CrB-type NbB (Cmcm) / revTPSS / cell volume V: 90.32 Å³ / number of formula units Z: 4
Zr$_{4}$CN (I4$_{1}$md) / DFT (r2SCAN) / cell volume V: 399.6 Å³ / number of formula units Z: 4 / volume per atom: 16.65 Å³
Ga$_{3}$BP$_{4}$ (P$\bar{4}$m2) / GFN1-xTB (tight binding) / cell volume V (8 atoms): 158.3 Å³
BaSiC (F-43m) / DFT (r2SCAN) / cell volume V (48 atoms): 1175 Å³
CsCuMoS$_{4}$ (F$\bar{4}$3m) / DFT (PBEsol) / cell volume V: 1034 Å³ / number of atoms in the cell: 28
AgFeF$_{5}$ (C2/c) / r²SCANh / cell volume V: 396.8 Å³ / number of formula units Z: 4
Ag3Zn8 (C2/m) / DFT (r2SCAN) / cell volume V: 326.3 Å³ / number of atoms in the cell: 22
Ti5V2Re (I4/mmm) / DFT (r2SCAN) / cell volume V (16 atoms): 254.9 Å³ / volume per atom: 15.93 Å³